When Y₂Mn₂Ge₂C [C2/m] is calculated with r2SCAN meta-GGA, the d ln μ/d ln V of the magnetic moment μ is 1.13 and the modulus of hydrostatic compression is 94.6 GPa.
We ran r2SCAN meta-GGA on La₄RuSn [C2/c] and found that its d ln μ/d ln V of the magnetic moment μ is 2.44 and its modulus of hydrostatic compression is 32.7 GPa.